crystal & space group & theory & remark & result \\
\hline
zinc-blende SnC & - & PBE & - & unit-cell volume (8 atoms) 131.7 Å³ \\
NiAs-type CrSe & P63/mmc & r²SCAN & - & unit cell volume 77.00 Å³; number of formula units Z 2 \\
PdNi3SiGe3 & Pm & PBEsol & - & unit cell volume (8 atoms) 107.9 Å³; volume per atom 13.49 Å³ \\
trigonal ordered W0.5Mo0.5STe & No. 156 & PBE+D3(BJ) & - & unit cell volume 122.1 Å³; number of atoms in the cell 6 \\
monoclinic CdCaC4N4S4 & No. 5 & PET-OMAD-S (machine-learned potential) & - & cell volume V (28 atoms) 536.9 Å³ \\
orthorhombic Ag2GeTe2S & No. 36 & HSE06 & - & unit cell volume 676.2 Å³; number of formula units Z 4 \\
monoclinic Ca2LiNaAsP & No. 6 & PBEsol & - & unit cell volume 294.5 Å³; number of formula units Z 2; volume per atom 24.54 Å³ \\
orthorhombic SnZnP2 & No. 33 & r²SCAN & - & unit cell volume (Z = 4) 361.6 Å³ \\
orthorhombic AlSrH5 & No. 40 & r2SCAN+rVV10 & - & unit cell volume 288.4 Å³; number of atoms in the cell 28 \\
Ta3Pd2 & I4/mmm & PBEsol & doubtful: it relaxed to a cell whose proportions differ from the given one's by over 8% & conventional cell volume (Z = 2) 163.8 Å³ \\
YNi3Si2 & P6/mmm & HSE06 & doubtful: the cells may be in different spin or electronic states, so their differences needn't come from the stated change & conventional cell volume 82.42 Å³; number of atoms in the cell 6 \\
tetragonal AgFe2Ti3 & No. 123 & LDA & - & volume of the conventional unit cell 80.64 Å³; number of atoms in the cell 6 \\
trigonal TiNdSbO6 & No. 149 & r2SCANh & - & conventional cell volume 118.4 Å³; number of formula units Z 1 \\
orthorhombic NiLa2Si & No. 38 & r²SCAN & - & cell volume 193.5 Å³; number of atoms in the cell 8 \\
hexagonal Ga2SeS & No. 186 & rev-vdW-DF2 & - & conventional cell volume 188.2 Å³; number of formula units Z 2; volume per atom 23.52 Å³ \\
MgZrSe2 & P63/mmc & PBEsol & - & cell volume V (Z = 2) 158.4 Å³ \\